DFT results

Task: estimate the PBEsol+DMFT result for Gd2MoO2 in I4/mmm, No. 139.
Answer: largest lasting moment of a d shell in the paramagnet 4.088 μB and largest instantaneous moment of a d shell 4.199 μB

Task: estimate the PBEsol+DMFT result for PdNi2Al in P4/mmm, No. 123 (under 5 GPa).
Answer: largest lasting moment of a d shell in the paramagnet 0.213 μB, largest instantaneous moment of a d shell 1.003 μB and mass enhancement of the quasiparticles 1.797